Simulation summary

We ran HSE06 on the (010) surface of orthorhombic Cd₂MgSSe₂ (space group Cmc2₁) (7.3 Å film) and found that its surface electron affinity is 3.7 eV.
When the (001) surface of monoclinic Al₂MgBa₂As₄ (space group C2/m) (outermost layer Ba, subsurface As, from the bulk band edges) is calculated with r²SCAN+rVV10 (remark: The ionisation energy lies outside the usual range, so it may be wrong), the surface electron affinity is 0.9 eV.
When the (110) surface of Mg2SnGeN4 (space group Pmn21) (ending in GeN over MgN, from the bulk band edges) is calculated with HSE06, the surface electron affinity is 3.2 eV.
When the (110) surface of Rb8Fe2O7 (space group P21/c) (ending in Rb over Rb, from the bulk band edges) is calculated with HSE06, the surface electron affinity is -0.1 eV.
When the (0001) surface of CoPtF6 (space group R-3) (ending in half a plane of Co over 3 F, from the bulk band edges) is calculated with HSE06, the surface electron affinity is 6.5 eV.
When the (100) surface of tetragonal VZn₂AcN₄ (space group I4̄2m) (8.0 Å film) is calculated with r²SCAN, the surface electron affinity is 4.4 eV.
We ran LAK on the (100) surface of tetragonal PdNa₂H₄ (space group I4/mmm) (13.1 Å film) and found that its surface electron affinity is 3.3 eV.
We ran optB88-vdW on the (110) surface of tetragonal CuRbC₂ (space group P4/mmm) (9.5 Å film) and found that its surface electron affinity is 2.5 eV.
When the (110) surface of orthorhombic ordered Hg₀.₅Zn₀.₅S₀.₅Se₀.₅ (space group P222₁) (8.1 Å film) is calculated with PBEsol, the surface electron affinity is 4.4 eV.
When the (110) surface of AgGaSeS (space group Cc) (ending in Ag over Se, from the bulk band edges) is calculated with HSE06, the surface electron affinity is 4.2 eV.
When the (110) surface of cubic RhZrAs (space group F4̄3m) (10.7 Å film) is calculated with r²SCAN, the surface electron affinity is 3.8 eV.
We ran LDA on a sheet of Cu2CrS4 (space group P-42m) (1 layer) and found that its surface electron affinity is 5.4 eV.